Simulation summary

| compound | symmetry | functional | bulk elastic modulus [GPa] |
|---|---|---|---|
| Mn5Al | Cmmm | DFT (r2SCAN) | 74 |